Simulation summary

TaNb2Cr2Mo [Cmmm], +1.2% biaxial strain in the (010) plane | r²SCAN | computed band gap: 0.00 eV